- CuNbS3 (Pnma, No. 62): r2SCAN conventional cell volume 425.8 Å³, number of formula units Z 4
- tetragonal SrZrO3 (I4/mcm): HSE06 unit cell volume 277.4 Å³, number of formula units Z 4
- Mg3BiAs2P (Cm): r2SCAN+rVV10 cell volume V 934.1 Å³, number of formula units Z 6
- KSn2Ta3O10 (P4/mmm, No. 123): r2SCAN unit-cell volume (Z = 1) 233.9 Å³
- Au2Ga2Se3Te (C2, No. 5): PET-OMat-S (machine-learned potential) unit cell volume 429.4 Å³, number of formula units Z 2
- Ga3S7 (R-3m, No. 166): r2SCAN+rVV10 unit cell volume (hexagonal axes, Z = 6) 1123 Å³, volume per atom 18.71 Å³
- CaPb2S3 (I4/mmm): r2SCAN volume of the conventional unit cell 307.9 Å³, number of atoms in the cell 12, volume per atom 25.66 Å³
- LiAlSi (P63mc): PBEsol unit cell volume (Z = 2) 99.78 Å³
- B6Sb (R-3m, No. 166): PBEsol conventional cell volume (hexagonal axes) 430.0 Å³, number of atoms in the cell 42
- MgCd3B8 (P6/mmm, No. 191): PBEsol unit cell volume 125.7 Å³, number of formula units Z 1
- Hg3ZnTe4 (Cmmm, No. 65): r2SCAN cell volume (16 atoms) 444.1 Å³
- Na2CuVO4 (Pc, No. 7): r2SCAN unit cell volume 213.6 Å³, number of atoms in the cell 16
- IrPTe (P213): HSE06 volume of the conventional unit cell 218.9 Å³, number of formula units Z 4
- Ge2SSe (Pm, No. 6): LDA cell volume 327.6 Å³, number of formula units Z 4
- HfZrV10 (C2/m): PBEsol unit cell volume (24 atoms) 345.1 Å³
- t-HfO2: PET-MAD-S 1.6 (machine-learned potential) volume of the conventional unit cell (Z = 2) 66.69 Å³, volume per atom 11.12 Å³
- TaNbAsSb (Pmm2, No. 25): PET-OMAD-S (machine-learned potential) conventional cell volume (8 atoms) 151.8 Å³
- W4Mo5 (I4/mmm): PET-MAD-S 1.6 (machine-learned potential) unit cell volume (18 atoms) 285.8 Å³
- AlTaO4 (P-4m2, No. 115): r2SCAN unit cell volume 58.89 Å³, number of atoms in the cell 6
- IrAgCuAl (F-43m): HISS volume of the unit cell (16 atoms) 223.0 Å³
- DyCd (Pm-3m, No. 221): r2SCAN cell volume V (Z = 1) 53.44 Å³
- CuZr (Pm-3m, No. 221): PET-OMat-S (machine-learned potential) unit cell volume 34.80 Å³, number of atoms in the cell 2
- SnSiC2 (P-4m2, No. 115): PBE unit-cell volume 52.70 Å³, number of atoms in the cell 4
- Rb3OBr (Pm-3m, No. 221): MACE-MPA-0 (machine-learned potential) volume of the conventional unit cell 171.6 Å³, number of formula units Z 1